Formula & Space group & System & Theory & Result \\
\hline
tetragonal AuPd$_{2}$Hf$_{2}$ & No. 139 & - & r²SCAN & volume 18 Å³ per atom \\
monoclinic MnScF$_{5}$ & No. 15 & neutral F interstitial, cell size N$_{atoms}$ = 28 & GGA-PBEsol & net spin moment of the cell 19 μB; largest spin moment on one atom 4.070 μB \\
monoclinic Au$_{2}$Cs$_{4}$HCl & No. 10 & - & HISS & theoretical band gap 3.0 eV \\
hexagonal AgLa$_{3}$SiS$_{7}$ & No. 173 & substitutional F impurity at the S site, Wyckoff position 6c at (0.12, 0.59, 0.77) & r2SCAN with HSE06 band edges & transition level above valence band (+1/-1) 2.39 eV; transition level below conduction band (+1/-1) 0.41 eV \\
CaZnF4 & I41/a & Ca vacancy, in the growth that favours it most & r2SCAN with HSE06 band edges & formation energy with Fermi level at valence band top (charge 0) 4.39 eV; formation energy with Fermi level at valence band top (charge -1) 5.69 eV; formation energy with Fermi level at valence band top (charge -2) 6.67 eV \\
trigonal CuTlLiF$_{6}$ & No. 163 & - & r²SCAN & energy of formation -2.2 eV per atom \\
NaLaGa4S8 & Fddd & N on S's site, site 32h at 0.0 0.34 0.5 & HSE06 & transition level above valence band (0/-1) 1.04 eV; transition level below conduction band (0/-1) 2.18 eV \\
orthorhombic VFeCs$_{2}$S$_{4}$ & No. 70 & - & r2SCAN+rVV10 & field gradient Vzz (Cs) -2.29 ×10²¹ V/m²; field gradient's asymmetry (Cs) 0.59; quadrupole coupling size (Cs) 0.190 MHz; highest NQR line (Cs) 0.039 MHz; field gradient Vzz (Fe) -4.56 ×10²¹ V/m²; field gradient's asymmetry (Fe) 0.16 \\